We ran r²SCAN on orthorhombic Zn₃Cs₄F₁₀ (Cmce) and found that its volume of the conventional unit cell is 1242 Å³ and its number of atoms in the cell is 68.
We ran GFN1-xTB (tight binding) on trigonal In₃BP₃As (P3m1) and found that its volume of the unit cell (Z = 1) is 185.5 Å³.
We ran PET-OMat-S (machine-learned potential) on trigonal Zn₂HgS₂Te (P3m1) and found that its unit cell volume (6 atoms) is 153.0 Å³.
When TiO2-II (Pbcn) is calculated with PET-OMat-S (machine-learned potential), the unit-cell volume is 126.2 Å³, the number of atoms in the cell is 12 and the volume per atom is 10.52 Å³.
When monoclinic CdCu₂SiS₂Se₂ (C2) is calculated with GGA-PBEsol, the cell volume is 323.2 Å³ and the number of atoms in the cell is 16.
We ran GGA-PBE on trigonal GaInN₂ (P3m1) and found that its unit-cell volume is 55.36 Å³, its number of formula units Z is 1 and its volume per atom is 13.84 Å³.
When rhombohedral Cu₂YMg₄ (R3̄m) is calculated with GGA-PBEsol, the cell volume (hexagonal axes) is 404.0 Å³ and the number of atoms in the cell is 21.
When orthorhombic Na₂CsBr₃ (Immm) is calculated with r2SCAN+rVV10, the volume of the conventional unit cell is 400.9 Å³ and the number of formula units Z is 2.
We ran PET-OMat-S (machine-learned potential) on orthorhombic HgCd₃S₄ (Amm2) and found that its conventional cell volume is 421.5 Å³ and its number of formula units Z is 2.
When C7H4BrNO (P21) is calculated with rVV10, the cell volume is 317.8 Å³ and the number of formula units Z is 2.
We ran r²SCAN on hexagonal Zn₃Rh₉Y₃Si₂ (P6̄2m) and found that its unit cell volume (Z = 1) is 265.9 Å³.
When MoN (I4/mmm) is calculated with GGA-PBE, the cell volume V is 96.87 Å³, the number of atoms in the cell is 8 and the volume per atom is 12.11 Å³.
When rhombohedral GeBiSbTe₄ (R3m) is calculated with rev-vdW-DF2, the unit cell volume (hexagonal axes) is 668.6 Å³ and the number of atoms in the cell is 21.
When cubic magnesium fluosilicate (Fm3̄m) is calculated with GGA-PBE, the unit cell volume is 409.0 Å³ and the number of atoms in the cell is 32.
We ran r2SCAN+U on Cr3(BO3)2 (P2/m) and found that its unit cell volume is 134.1 Å³ and its number of atoms in the cell is 11.
When cubic In₃ZnSe₃S (Pm3̄m) is calculated with PET-OMat-S (machine-learned potential), the unit cell volume (8 atoms) is 188.9 Å³ and the volume per atom is 23.61 Å³.
We ran r²SCAN on tetragonal lithium gallium disulfide (I4̄2d) and found that its volume of the unit cell (16 atoms) is 319.6 Å³ and its volume per atom is 19.98 Å³.
When trigonal Zn₃HgMg₂Te₆ (P3m1) is calculated with GGA-PBEsol, the unit cell volume is 369.6 Å³ and the number of formula units Z is 1.
We ran GGA-PBE on Mg2Cd2HgSe5 (P3m1) and found that its unit cell volume is 577.3 Å³, its number of atoms in the cell is 20 and its volume per atom is 28.86 Å³.
When orthorhombic ordered In₀.₅Ga₀.₅As (Amm2) is calculated with GGA-PBE, the unit cell volume (32 atoms) is 849.7 Å³.
When cubic Pd₇Co (Fm3̄m) is calculated with PET-OMat-S (machine-learned potential), the unit cell volume (32 atoms) is 476.3 Å³.
When triclinic C₁₀H₉AuBrNS (P1̄) is calculated with r2SCAN+rVV10, the unit-cell volume (Z = 2) is 534.5 Å³.
We ran r²SCAN on trigonal ScLu₂Li₃S₆ (P3̄1m) and found that its cell volume (Z = 1) is 229.6 Å³.
We ran r²SCAN on rhombohedral ZrBa₂PoO₆ (R3̄) and found that its cell volume V (hexagonal axes) is 476.7 Å³, its number of formula units Z is 3 and its volume per atom is 15.89 Å³.
We ran PET-OMAD-S (machine-learned potential) on W4Mo3 (I4/mmm) and found that its unit cell volume is 217.5 Å³ and its number of atoms in the cell is 14.
We ran rev-vdW-DF2 on trigonal Pb₇SiC₈ (P3m1) and found that its cell volume V (16 atoms) is 280.0 Å³.
When Sc2Fe3Si (P63/mmc) is calculated with GGA-PBE, the conventional cell volume is 169.6 Å³, the number of atoms in the cell is 12 and the volume per atom is 14.13 Å³.
When tetragonal AuRhHf (P4/nmm) is calculated with r²SCAN, the unit cell volume is 104.0 Å³ and the number of formula units Z is 2.
We ran r²SCAN on monoclinic TiSiN₂O (Cc) and found that its unit-cell volume (20 atoms) is 280.9 Å³.
When triclinic In₄Rb₉As₇ (P1̄) is calculated with r2SCAN+rVV10, the volume of the conventional unit cell (Z = 2) is 1378 Å³.
We ran GGA-PBEsol on trigonal Al₃GaAsP₃ (P3m1) and found that its conventional cell volume is 167.7 Å³ and its number of formula units Z is 1.
We ran r²SCAN on orthorhombic CuRhLa (Pnma) and found that its unit cell volume is 234.5 Å³ and its number of formula units Z is 4.